Mg2AgAlTe4 in I-42m was studied in PET-OMAD-S (machine-learned potential), where its volume of the conventional unit cell equals 506.4 Å³, its number of atoms in the cell equals 16 and its volume per atom equals 31.65 Å³.